First-principles data

Formula & Space group & System & Functional & Result \\
\hline
CrSe & I4/mmm & - & DFT-r2SCAN & magnetic moment per atom 0.00 μ_B/atom \\
SrPdSn2 & Cmcm & - & DFT-r2SCAN & average Bader volume of Sr 20.5 Å3; average Bader volume of Pd 24.8 Å3; average Bader volume of Sn 30.0 Å3 \\
AgCuV3 & I4mm, No. 107 & - & DFT-r2SCAN & atomic volume 13.7 Å³ per atom \\
CdZnSn2As4 & I-4 & at 6 GPa & DFT-HSE06 & atomic volume 24.7 Å³ per atom \\
AgCs2TaTe4 & Fddd, No. 70 & - & r2SCAN+rVV10 & enthalpy of formation -0.78 eV/atom \\
silver metagermanate (Ag2GeO3) & Cmc21, No. 36 & - & DFT-r2SCAN & ΔE_hull 41 meV per atom; cohesive energy per atom 3.97 eV/atom; ρ 6.52 g/cm^3 \\
C15H18N2 & P-1, No. 2 & - & r2SCAN+rVV10 & computed direct gap Eg^dir 3.25 eV \\
amorphous Ge5Te81Se14 & - & - & r2SCAN+rVV10 & mass density 5.537 g/cm^3; E-modulus 18.614 GPa; average coordination number 2.283; mean bond length ⟨d⟩ 2.749 Å; E_form 0.087 eV/atom \\